Computed values

We ran DFT-HSE06 on AlB5N6 (P3m1) (+0.75% biaxial strain parallel to (0001)) and found that its computed band-gap energy is 5.02 eV.
We ran r2SCAN+D3(BJ)-ATM on AuIn2Sn2Sb (P2/c) (superlattice period 2 + 2) and found that its computed band-gap energy is 0.00 eV.